Task: estimate the r2SCAN+rVV10 result for CaSn2Te4 in Cmcm.
Answer: states at the Fermi level per eV per atom of its element (Ca 3d) 0.015, states at the Fermi level per eV per atom of its element (Sn 5s) 0.029, states at the Fermi level per eV per atom of its element (Sn 5p) 0.035, states at the Fermi level per eV per atom of its element (Te 5s) 0.006 and states at the Fermi level per eV per atom of its element (Te 5p) 0.068

Q: What does DFT-r2SCAN give for Ca3LaPt8 in R3m?
A: The field gradient Vzz (La) is 0.19 ×10²¹ V/m², the field gradient's asymmetry (La) is 0.00, the quadrupole coupling size (La) is 0.939 MHz and the highest NQR line (La) is 0.201 MHz.

Task: estimate the DFT-r2SCAN result for SnZnRhLi in F-43m.
Answer: mean Bader basin volume (Li) 3.2 Å³, mean Bader basin volume (Rh) 21.1 Å³, mean Bader basin volume (Zn) 14.8 Å³ and mean Bader basin volume (Sn) 21.4 Å³

Q: What does DFT-r2SCAN give for Al2NiMn in P4/mmm?
A: The resistivity times mean free path along worst axis is 9.87 ×10⁻¹⁶ Ω m² and the spin polarisation of current is 35 %.

Task: estimate the DFT-r2SCAN result for γ′-PtFe3N.
Answer: sizes of spin moments (with spin-orbit coupling, Fe) 2.66 μB, sizes of spin moments (with spin-orbit coupling, Pt) 0.44 μB and net spin moment (with spin-orbit coupling) 8.78 μB per formula unit

Task: estimate the DFT-r2SCAN result for Rh6WMg in P4/mmm.
Answer: elastic constant (C11) 434 GPa, elastic constant (C12) 89.2 GPa, elastic constant (C13) 187 GPa, elastic constant (C33) 383 GPa, elastic constant (C44) 185 GPa and elastic constant (C66) 83.9 GPa

Task: estimate the r2SCAN+rVV10 result for I4/mmm MoSi2(101) on Pnma PtSi(011).
Answer: work of separation 2.50 J/m², shortest distance across 2.23 Å and contact potential 0.11 eV

Task: estimate the r2SCAN+rVV10 result for YbCaPBr in R3m.
Answer: mean Bader basin volume (Ca) 14.2 Å³, mean Bader basin volume (Yb) 17.2 Å³, mean Bader basin volume (P) 35.0 Å³ and mean Bader basin volume (Br) 35.9 Å³

Task: estimate the r2SCAN+U result for NiAsO2 in P1.
Answer: gap slope with pressure -23.7 meV/GPa, calculated gap slope with log volume 1.82 eV, calculated least direct gap slope with log volume 1.84 eV, log moment slope with log volume 0.26 and hydrostatic bulk modulus 77.0 GPa

Task: estimate the r2SCAN+rVV10 result for the Mo(100)/RbLaS2(10-14) interface.
Answer: shortest distance across 2.54 Å and interface dipole 1.78 eV

Task: estimate the DFT-r2SCAN result for Hf2CuAg3 in P4mm.
Answer: shear modulus 33.5 GPa, Young's modulus 92.8 GPa, Poisson ratio 0.38, density 11.7 g/cm³, hydrostatic bulk modulus 134 GPa and universal anisotropy index 15

Task: estimate the PET-MAD, on structures that it relaxed and DFT didn't result for the (010) face of Zn3MgO4 in Cm (remark: on (010), next to Mg and O).
Answer: barrier to splitting gaseous H2 by a learned potential, which relaxed the structures 0.18 eV, barrier to splitting adsorbed H2 by a learned potential, which relaxed the structures 0.35 eV, transition-state energy for splitting H2 by a learned potential, which relaxed the structures 0.18 eV and energy of H2's fragments side by side by a learned potential, which relaxed the structures 0.15 eV

Task: estimate the DFT-HSE06 result for La4SiSeS2 in P2/m.
Answer: calculated band gap 0.00 eV

Q: What does r2SCAN+rVV10 give for InNaRb2As2 in Ibam?
A: The nearest neighbours (In–As) is 2.73 Å, the nearest neighbours (Na–As) is 2.99 Å and the nearest neighbours (Rb–As) is 3.53 Å.

Task: estimate the DFT-r2SCAN result for Pd4ZrMg3 in P4/mmm.
Answer: interband ε2 (3 eV) 8.1 and interband ε2 (5 eV) 6.1

Task: estimate the DFT-r2SCAN result for Sn2Si3 in R3m.
Answer: density 4.148 g/cm³, mean distance to the nearest neighbour 2.514 Å, lattice constant a 4.173 Å, lattice constant c 51.22 Å and mean distance from the Sn site to its 4 nearest neighbours 2.582 Å

Q: What does DFT-r2SCAN give for a dilute Si dopant in Ti6C2O in P42/mnm (remark: it replaces C; with a chemical potential of -2.22 eV for the replaced atom)?
A: The heat of solution from its element is 0.89 eV.

Task: estimate the DFT-r2SCAN result for Ta3P5 in Cmcm (biaxially strained by -1.5% in the (010) plane).
Answer: lowest optical phonon at the zone centre (negative if imaginary) 36.37 cm⁻¹

Task: estimate the DFT-HSE06 result for SrBaCs2F6 in P21/c.
Answer: calculated band gap 8.10 eV

Task: estimate the r2SCAN+rVV10 result for beta-vanadium pentoxide.
Answer: isochoric specific heat at 298 K 0.681 J/(g K)

Q: What does DFT-r2SCAN give for Sc8Ni2Zn in C2/m?
A: The bulk modulus is 66 GPa.

Task: estimate the DFT-r2SCAN result for Ca3SiH2 in Cmcm.
Answer: field gradient Vzz (Si) -2.01 ×10²¹ V/m², field gradient's asymmetry (Si) 0.18, field gradient Vzz (H) -0.062 ×10²¹ V/m², field gradient's asymmetry (H) 0.03, quadrupole coupling size (H) 0.0043 MHz and highest NQR line (H) 0.0033 MHz

Task: estimate the r2SCAN+rVV10 result for BaLaTe2 in P63/mmc.
Answer: band centre from the Fermi level (filled shells, Te 5s) -11.91 eV, electrons per atom (filled shells, Te 5p) 4.8 and band centre from the Fermi level (filled shells, Te 5p) -3.65 eV

Q: What does DFT-PBEsol give for LiScS2 in R3m?
A: The volume is 19.3 Å³ per atom.